Computed values

r2SCAN gives Ti4GeN3 (P63/mmc) (remark: metallic, and in good metals electrons carry most of the heat) an electronic thermal conductivity by Wiedemann Franz at 300 K of 23 W/(m K), a bulk over shear modulus of 1.61, a longitudinal sound speed of 8.47 km/s, a transverse sound speed of 4.94 km/s, a mean sound speed of 5.48 km/s, a Debye temperature of 731 K and a minimum lattice thermal conductivity of 2.1 W/(m K). r2SCAN predicts that ordered Zr<sub>0.75</sub>Ti<sub>0.25</sub>N (R-3m, rhombohedral) (remark: metallic, and in good metals electrons carry most of the heat) has an electronic thermal conductivity by Wiedemann Franz at 300 K of 34 W/(m K), a bulk over shear modulus of 1.62, a longitudinal sound speed of 8.41 km/s, a transverse sound speed of 4.89 km/s, a mean sound speed of 5.43 km/s, a Debye temperature of 717 K and a minimum lattice thermal conductivity of 2.0 W/(m K).